Simulation summary

With DFT (r2SCAN), we obtain for YNiSn3 [I4mm, no. 107] a permittivity at 633 nm (ε1) of -8.4 and a permittivity at 633 nm (ε2) of 31. With r2SCAN+SOC, we obtain for ErZrBi [P4/nmm, no. 129] (remark: doubtful) a density of states within about 0.2 eV of the Fermi level of 1.456 states/eV per atom. Calculations on LaY2Rh9 [R-3m] with DFT (r2SCAN) yield a nearest neighbours (Rh–Rh) of 2.63 Å, a nearest neighbours (Y–Rh) of 3.01 Å and a nearest neighbours (La–Rh) of 3.04 Å. With DFT (r2SCAN), we obtain for the (001) surface of Hf2Mo2C3 [C2/m] a surface energy of 2.38 J/m². With DFT (r2SCAN), we obtain for TaSbO4 [Pnna, no. 52] an electron mass (along a) of 1.3 m_e, an electron mass (along c) of 1.5 m_e and an electron mass (along b) of 1.9 m_e. With PET-MAD-S 1.6 (machine-learned potential), we obtain for ScPd3Au3 [R-3, no. 148] a shear modulus (Hill average) of 37.21 GPa, a Young's modulus (Hill average) of 101.8 GPa, an elastic constant C11 of 191.7 GPa, an elastic constant C12 of 106.1 GPa, an elastic constant C13 of 90.65 GPa and an elastic constant C33 of 193.2 GPa. With DD-r2SCANH, we obtain for Ta2Se5 [Pmmn] (-3% biaxial strain in the (001) plane) a calculated band gap of 1.33 eV. With DFT (r2SCAN), we obtain for Heusler Ni2TaAl a rms displacement along one axis at 0 K (Ni) of 0.050 Å, a rms displacement along one axis at 0 K (Ta) of 0.029 Å and a rms displacement along one axis at 0 K (Al) of 0.048 Å. With DFT (r2SCAN), we obtain for Ni3AsS [Pmc21, no. 26] a colour CIELAB (L*) of 79, a colour CIELAB (a*) of -1, a colour CIELAB (b*) of 8 and a colour CIELAB (C*) of 8. With DFT (r2SCAN), we obtain for NaCuSe [P4/nmm, no. 129] a nearest neighbours (Cu–Se) of 2.53 Å and a nearest neighbours (Na–Se) of 2.97 Å. Calculations on V4AlC2 [Cmcm] with DFT (r2SCAN) yield a colour CIELAB (L*) of 77, a colour CIELAB (a*) of -1, a colour CIELAB (b*) of 1 and a colour CIELAB (C*) of 1. With r2SCAN+rVV10, we obtain for Cu5InSe4 [P1] a density of 6.36 g/cm³, an energy above competing phases of 41 meV/atom and a states at Fermi level of 0.06 per eV per atom. Calculations on barium indate [C2/m, no. 12] with DFT (r2SCAN) yield an energy above hull of 65 meV/atom, a cohesive energy of 4.82 eV/atom and a density of 6.28 g/cm³. Calculations on Cd3SSe2 [Cm] with DFT (r2SCAN) yield a highest zone-centre vibration of the computed cell of 269.8 cm⁻¹. With r2SCAN+rVV10 with HSE06 band edges, we obtain for monolayer MoS2 in contact with NiAl(110) (remark: this method failed a lab check: a barrier's change between two contacts, against spectra) an electron barrier of 0.622 eV and a hole barrier of 1.456 eV. Calculations on AgScF5 [Immm] with DFT (r2SCAN) yield a mean Bader basin volume (Ag) of 16.1 Å³, a mean Bader basin volume (Sc) of 8.0 Å³ and a mean Bader basin volume (F) of 16.2 Å³. With r2SCAN+rVV10, we obtain for chromium sulfide chloride [Pmmn, no. 59] a shear modulus of 29 GPa and a Young's modulus of 69 GPa. With DFT (r2SCAN), we obtain for NiAs-type manganese antimonide [P63/mmc, no. 194] a states at the Fermi level per eV per atom of its element (Mn 3d) of 0.41, a states at the Fermi level per eV per atom of its element (Sb 5s) of 0.025 and a states at the Fermi level per eV per atom of its element (Sb 5p) of 0.30. Calculations on BaZrCo2 [P4/mmm, no. 123] with DFT (r2SCAN) yield a density of 6.874 g/cm³, a mean distance to the nearest neighbour of 2.864 Å, a lattice constant a of 3.361 Å, a lattice constant c of 7.409 Å and a mean distance from the Ba site to its 14 nearest neighbours of 3.403 Å. With MS-B86bl, we obtain for Sb4P2TeS3 [Cm, no. 8] a calculated band gap of 0.19 eV. Calculations on RbIF4 [C2/c, no. 15] with DFT (r2SCAN) yield a mean Bader charge (Rb) of 0.93 e, a mean Bader charge (I) of 1.89 e and a mean Bader charge (F) of -0.70 e. With DFT (r2SCAN), we obtain for HfPdSi [P-62m, no. 189] a field gradient Vzz (Hf) of 0.51 ×10²¹ V/m², a field gradient's asymmetry (Hf) of 0.89, a quadrupole coupling size (Hf) of 41.6 MHz, a highest NQR line (Hf) of 8.16 MHz, a field gradient Vzz (Pd) of -2.75 ×10²¹ V/m² and a field gradient's asymmetry (Pd) of 0.99. With r2SCAN+U, we obtain for BaSmCuO2(BO3) [P4bm, no. 100] an electrons per atom (filled shells, B 2p) of 1.0, a band centre from the valence band top (filled shells, B 2p) of -4.81 eV, an electrons per atom (filled shells, O 2p) of 5.1 and a band centre from the valence band top (filled shells, O 2p) of -2.85 eV. Calculations on SrRuZn2Ga [P4/mmm, no. 123] with DFT (r2SCAN) (remark: metallic, and in good metals electrons carry most of the heat) yield a bulk over shear modulus of 2.86, a longitudinal sound speed of 4.39 km/s, a transverse sound speed of 2.14 km/s, a mean sound speed of 2.41 km/s, a Debye temperature of 256 K and a minimum lattice thermal conductivity of 0.62 W/(m K). With r2SCANh, we obtain for sodium trititanate [P21/m, no. 11] (remark: without LO-TO splitting) a top optical phonon of 930 cm⁻¹. With hybrid DFT (HSE06), we obtain for a defect pair of substitutional oxygen on the nitrogen site and oxygen in an interstitial position in β-silicon nitride [P63/m, no. 176] (remark: the host may rearrange around O_N(-3); some electrons of O_N(-3) may be the host's own; the host may rearrange around O_i(-2)) a binding energy (positive if they attract) (Fermi level at the conduction band's bottom) of -1.03 eV. With hybrid DFT (HSE06), we obtain for CsAsS3 [Immm] a calculated least direct gap of 2.41 eV. Calculations on a vacancy of O next to a vacancy of Si in HfSiO4 [I41/amd] with hybrid DFT (HSE06) (remark: the host may rearrange around v_O–v_Si(-4); v_O–v_Si(-4) may not be converged; v_O–v_Si can rearrange into a lower defect) yield a transition level above valence band (-3/-4) of 6.87 eV and a transition level below conduction band (-3/-4) of 0.37 eV. With DFT (r2SCAN), we obtain for SrFeZr2N4 [Cmcm, no. 63] a plasma frequency of 1.90 eV, a rms Fermi velocity of 2.57 ×10⁵ m/s, a resistivity times mean free path of 37.7 ×10⁻¹⁶ Ω m², a lowest plasma frequency of 1.30 eV, a highest plasma frequency of 2.32 eV and a resistivity times mean free path along best axis of 28.6 ×10⁻¹⁶ Ω m². Calculations on Ca2ScOsO6 [P21/c, no. 14] (at a temperature of 600 K) with DFT (r2SCAN) yield a lattice thermal conductivity (a) of 3.3 W/(m K), a lattice thermal conductivity (b) of 3.3 W/(m K) and a lattice thermal conductivity (c) of 3.5 W/(m K). Calculations on PtSeSO8 [Cm, no. 8] ((010) biaxial strain, ε∥ = +1.6%, ε⊥ = 0) with HSE06+BSE yield an energy of the lowest bright exciton of 2.777 eV. With HSE06 with spin–orbit coupling, we obtain for In0.4375Al0.5625As0.25P0.75/Al0.0625Ga0.9375As0.875P0.125 on GaAs(001) an electron barrier from the first layer into the second of -0.0905 eV, a hole barrier from the first layer into the second of -0.532 eV, a calculated first layer's gap of 2.08 eV and a calculated second layer's gap of 1.46 eV.